DFT results

formula, space group, method, remark, result, expt.
BaAu₂InSn, I-4m2, optB86b-vdW, -, "near-Fermi-level density of states (DOS, window half-width ≈ 0.2 eV) 0.484 states/eV per atom", -
Cs2PuF6, P-3m1, r2SCAN shifted to the HSE06 gap, -, static refractive index n(0) 1.52; optical permittivity ε_opt 2.31; RI at 589 nm 1.53; long-wavelength Δn 0.033; birefringence (λ = 589 nm) 0.035; reciprocal dispersive power 78, -
paramontroseite VO2, Pnma, r2SCAN+U, has imaginary modes; without LO-TO splitting, highest phonon wavenumber at q = 0 (without LO–TO splitting) 649 cm-1, "VO2 (low-temperature phase, P21/c): highest zone-centre phonon 710 cm⁻¹ (infrared-active, E perpendicular to a_m, infrared spectroscopy)"
Ca₂Pd₂Si, Immm, r2SCAN meta-GGA, -, total EPC strength λ 0.393; electronic mean free path at T = 300 K 8.516 nm, -
Sc₄GeS₂, P2₁/m, r2SCAN meta-GGA, -, a-axis length 3.734 Å; b 12.18 Å; c-axis length 6.264 Å, -
PtN2, Pa-3, r2SCAN+SOC, -, calculated widest band gap in the vicinity of the Fermi level 1.763 eV; calculated HOMO-LUMO energy gap ΔEHL 1.763 eV, -
InAl₂N₃, Cmc2₁, GW (G0W0 from r2SCAN), -, calculated minimum vertical gap between the valence and conduction bands 3.91 eV; QP weight at the VBM 0.78; quasiparticle weight at the conduction band minimum 0.82; calculated E_gap with SO coupling 3.91 eV; calculated min. direct gap (incl. SOC) 3.91 eV, -
CaLa₂SnO₆, R-3, MACE-MPA-0 (machine-learned potential), -, mean atomic volume 14.9 Å3/atom, -